Cu2MnSiSe4 in Pmn21, at 300 K / r2SCAN / third- to second-order force ratio F_3/F_2 in percent at classical thermal displacements: 21 / 4ph percentage of the scattering rate of heat-carrying modes: 13 / percentage contribution of tunneling to thermal conductivity: 4
K2CdGeBr6 in #146 / r²SCAN+rVV10 / ΔE(VB1–VB2): 0.99 eV
Mg2SeS in #123 / HSE06 / calculated bandgap: 3.09 eV
C16H14N4O6 in #14, point defect V_O, site 4e at 0.01 0.25 0.17, in equilibrium with the phases into which the crystal would decompose / r²SCAN+rVV10 with HSE06 band edges / formation energy at the VBM for charge state 0: 0.79 eV
LaRuCu in Imma / r2SCAN / electron occupation of the 5d subshell per lanthanum atom: 2.4 / centroid of the occupied La 5d PDOS (E_F = 0): -2.60 eV / electron occupation of the 4f subshell per lanthanum atom: 0.2 / centroid of the occupied La 4f PDOS (E_F = 0): -1.88 eV / electron occupation of the 4d subshell per ruthenium atom: 7.4 / centroid of the occupied Ru 4d PDOS (E_F = 0): -2.15 eV
C14H16Ag2F6N6O8S2 in #12 / r²SCAN+rVV10 / largest phonon frequency in the Brillouin zone: 3679 cm-1 / highest zone-center longitudinal optical phonon frequency: 3674 cm-1
Rb4NaH5 in #166 / PBEsol / single-crystal elastic constant C33: 27.09 GPa / single-crystal elastic constant C44: 11.36 GPa / ν_H: 0.266 / longitudinal sound velocity v_l (polycrystalline): 2.992 km s⁻¹ / isotropic aggregate V_S: 1.689 km s⁻¹ / Θ_D (elastic): 195.7 K
LaInGe2 in #164 / PBEsol / density of states within about 0.4 eV of the Fermi energy: 0.406 states/eV per atom / maximum zone-centre phonon frequency ω_max of the modelled cell: 196.7 cm-1